B3LYP run on tetragonal Fe₂Ge₃ (space group P4̄c2) finished: total spin moment = 0.00 μB per formula unit
r2SCAN+rVV10 run on 1T'-WS₂ (space group P2₁/m) finished: total spin moment = 0.00 μB per formula unit
r²SCAN run on monoclinic Ca₂CrRuO₆ (space group P2₁/m) finished: total spin moment = 0.00 μB per formula unit
r²SCAN run on scheelite-type KIO₄ finished: total spin moment = 0.00 μB per formula unit
HSE06 run on ε-FeO(OH) finished: total spin moment = 0.00 μB per formula unit
r²SCAN run on triclinic Co₃Sn₂Si (space group P1) finished: total spin moment = 0.00 μB per formula unit
PBEsol+SOC run on tetragonal Fe₆InSb (space group P4/mmm) (remark: another spin order may be lower) finished: total spin moment = 14.52 μB per formula unit
r²SCAN run on Zr2WSi2 (space group P4/mbm) finished: total spin moment = 0.00 μB per formula unit
PBEsol run on rhombohedral MgLa₂VO₆ (space group R3̄) finished: total spin moment = 1.0 μB per formula unit
optB88-vdW run on hexagonal FeNiP (space group P6̄2m) (remark: other calculations of this phase find no net moment) finished: total spin moment = 1.24 μB per formula unit
r2SCAN+rVV10 run on PtNi7 (space group P-6m2) (remark: another spin order may be lower) finished: total spin moment = 5.60 μB per formula unit
HSE06 run on Ca4Ta6O19 (space group I23) finished: total spin moment = 0.00 μB per formula unit
r²SCAN run on Ta2Cr2C3 (space group C2/m) finished: total spin moment = 0.00 μB per formula unit
HSE06+D3(BJ) run on orthorhombic Nb₂WVS₈ (space group Pmm2) (remark: doubtful; another spin order may be lower) finished: total spin moment = 2.55 μB per formula unit
r²SCAN run on V3AuN (space group Pm-3m) finished: total spin moment = 0.00 μB per formula unit
r²SCAN run on Li3CrO4Cl (space group P4/nmm) finished: total spin moment = 0.00 μB per formula unit
r2SCAN+D4 run on triclinic Si₃(NH₃)Cl₁₁N (space group P1) finished: total spin moment = 0.00 μB per formula unit
PBEsol run on H12CrP4Cl2I (space group C2/m) (remark: another spin order may be lower) finished: total spin moment = 3.0 μB per formula unit
r2SCAN+rVV10 run on monoclinic Cs₄PtAu₃ (space group P2/m) finished: total spin moment = 0.00 μB per formula unit
r2SCANh run on orthorhombic Ca₂RuH₄ (space group Cmcm) finished: total spin moment = 0.00 μB per formula unit
GAM run on Ni3Pt4Cu (space group P4/mmm) (remark: another spin order may be lower) finished: total spin moment = 3.91 μB per formula unit
r²SCAN run on HfTi5Cr2N8 (space group I4/mmm) (remark: not the ground state) finished: total spin moment = 4.98 μB per formula unit
r²SCAN run on monoclinic CaZr₅C₃ (space group Cm) finished: total spin moment = 0.00 μB per formula unit
r²SCAN run on SrBiCoTiO6 (space group P4mm) finished: total spin moment = 0.00 μB per formula unit
HSE06 run on hexagonal Dy₂O₃ (remark: other calculations of this phase find no net moment) finished: total spin moment = 10.0 μB per formula unit
r²SCAN run on rhombohedral K₂PbGeO₄ (space group R3m) finished: total spin moment = 0.00 μB per formula unit
r²SCAN run on monoclinic SrRh₂As₂ (space group P2₁/c) finished: total spin moment = 0.00 μB per formula unit
r2SCAN+U+rVV10 run on trigonal Ta₂MoO₆ (space group P3̄1m) finished: total spin moment = 0.00 μB per formula unit
r²SCAN run on tetragonal Mg(BF₄)I (space group P4₂/mbc) finished: total spin moment = 0.00 μB per formula unit
r²SCAN run on hexagonal ZnZr₄N₃ (space group P6₃/mmc) finished: total spin moment = 0.00 μB per formula unit
PBE run on cubic Y₂CrH₆ (space group Fm3̄m) finished: total spin moment = 0.00 μB per formula unit
r2SCAN+rVV10 run on rhombohedral LaNiCl (space group R3̄m) finished: total spin moment = 0.00 μB per formula unit